First-principles data

| compound | space group | theory | volume of the unit cell (Z = 4) [Å³] |
|---|---|---|---|
| HfMoNi | Imma | PBEsol | 186.0 |